[MACE-MPA-0 (machine-learned potential)] SrNi2In2 (space group C2/m): cell volume (Z = 2) = 222.7 Å³, volume per atom = 22.27 Å³
[MACE-MPA-0 (machine-learned potential)] Ti4WC5 (space group R-3m): cell volume (hexagonal axes, 30 atoms) = 305.8 Å³, volume per atom = 10.19 Å³
[rev-vdW-DF2] InGa2Se3 (space group C2/m): cell volume = 635.0 Å³, number of formula units Z = 4, volume per atom = 26.46 Å³
[RPBE] EuB6 (space group Pm-3m): cell volume (7 atoms) = 73.43 Å³, volume per atom = 10.49 Å³
[PBE] ordered In0.5Ga0.25Al0.25N (space group P3m1): cell volume (8 atoms) = 108.7 Å³, volume per atom = 13.58 Å³
[r2SCAN+D3(BJ)] ZrSn3O8 (space group Pmmm): cell volume (12 atoms) = 146.7 Å³
[r2SCAN] Mg2SiS4 (space group Fd-3m): cell volume (Z = 8) = 1051 Å³, volume per atom = 18.77 Å³
[rev-vdW-DF2] PbGeAs2 (space group R3m): cell volume (hexagonal axes, 12 atoms) = 366.7 Å³